At the r2SCAN level, YCu6Ga4 (space group P-6m2) shows a unit cell volume of 160.9 Å³ and a number of formula units Z of 1.